{"formula": "cubic Y2O3", "case": "substitutional Zn impurity at the Y site", "xc": "PBE0", "(0/−1) CTL above the VBM [eV]": 1.46}
{"formula": "chiolite Na5Al3F14", "expt.": "formation enthalpy -3.5716 eV/atom (chiolite, single crystal, 298.15 K, solid-electrolyte emf)", "xc": "r²SCAN", "formation enthalpy [eV/atom]": -3.52}